DFT results

## AuAs in Cmcm, on the lattice of AuSb
DFT (PBEsol) results
density of states within about 0.2 eV of the Fermi level: 0.451 states/eV per atom
mean Fermi velocity: 5.771 10⁵ m/s

## MnBiS2Cl in Pnma, neutral S-on-Bi antisite, 40-atom cell, from the pure elements
DFT (r2SCAN) results
remark: not the ground state
defect formation energy: 3.18 eV

## RhMgRbCl6 in P312
r2SCAN+rVV10 results
electron mass (in the ab plane): 10 m_e
electron mass (along c): 8.8 m_e

## hexagonal Mn5Si3 in P63/mcm, (0001) surface
DFT (r2SCAN) results
surface energy: 1.74 J/m2

## PtSc2Si2 in P4/mbm
DFT (r2SCAN) results
plasma frequency: 2.15 eV
rms Fermi velocity: 2.76 ×10⁵ m/s
resistivity times mean free path: 31.8 ×10⁻¹⁶ Ω m²
lowest plasma frequency: 1.92 eV
highest plasma frequency: 2.53 eV
resistivity times mean free path along best axis: 23.3 ×10⁻¹⁶ Ω m²

## In3CoLa4 in P4/mmm
DFT (r2SCAN) results
width of hyperbolic range: 0.00 eV
mean interband ε2 from 800 to 2500 nm: 34

## LiNa7S4 in Pm
MACE-MPA-0+D3(BJ) (machine-learned potential) results
bulk modulus: 35 GPa

## HgZnSe2 in Cmmm
hybrid DFT (HSE06) results
remark: doubtful: it includes the strain energy of another functional's geometry
energy of mixing from HgSe and ZnSe in the P42/mnm structure: 12.97 meV/atom